Calculated properties

Formula, Symmetry, Functional, Result
Pa2Pu3ZrN6, C2/m, DFT-r2SCAN, field gradient Vzz (Zr) 1.45 ×10²¹ V/m²; field gradient's asymmetry (Zr) 0.18; quadrupole coupling size (Zr) 6.18 MHz; highest NQR line (Zr) 1.84 MHz
Na2CeCl6, R-3, r2SCAN+rVV10, field gradient Vzz (Na) 0.22 ×10²¹ V/m²; field gradient's asymmetry (Na) 0.00; quadrupole coupling size (Na) 0.548 MHz; highest NQR line (Na) 0.274 MHz; field gradient Vzz (Ce) 6.17 ×10²¹ V/m²; field gradient's asymmetry (Ce) 0.00
CsPoF6, R-3m, DFT-r2SCAN, field gradient Vzz (F) 15.1 ×10²¹ V/m²; field gradient's asymmetry (F) 0.07
KTl2Zn2F7, I4/mmm, DFT-r2SCAN, field gradient Vzz (Zn) -1.73 ×10²¹ V/m²; field gradient's asymmetry (Zn) 0.00; quadrupole coupling size (Zn) 5.09 MHz; highest NQR line (Zn) 1.53 MHz
LaNiN3, Cmmm, DFT-r2SCAN, field gradient Vzz (La) 11.6 ×10²¹ V/m²; field gradient's asymmetry (La) 0.67; quadrupole coupling size (La) 58.0 MHz; highest NQR line (La) 11.8 MHz; field gradient Vzz (Ni) -1.86 ×10²¹ V/m²; field gradient's asymmetry (Ni) 0.06
CrPdPt4, Pmmm, DFT-r2SCAN, field gradient Vzz (Cr) -0.58 ×10²¹ V/m²; quadrupole coupling size (Cr) 2.10 MHz; highest NQR line (Cr) 1.13 MHz; field gradient Vzz (Pd) -1.98 ×10²¹ V/m²; field gradient's asymmetry (Pd) 0.79
Na2ZrSnSe4, P2/m, r2SCAN+rVV10, field gradient Vzz (Zr) -6.38 ×10²¹ V/m²; field gradient's asymmetry (Zr) 0.13; quadrupole coupling size (Zr) 27.1 MHz; highest NQR line (Zr) 8.12 MHz; field gradient Vzz (Sn) 1.96 ×10²¹ V/m²; field gradient's asymmetry (Sn) 0.00
LiAgCu2O2, Ibam, DFT-r2SCAN, field gradient Vzz (Cu) -7.73 ×10²¹ V/m²; field gradient's asymmetry (Cu) 0.35; quadrupole coupling size (Cu) 41.1 MHz; highest NQR line (Cu) 21.0 MHz; field gradient Vzz (O) -0.92 ×10²¹ V/m²; field gradient's asymmetry (O) 0.44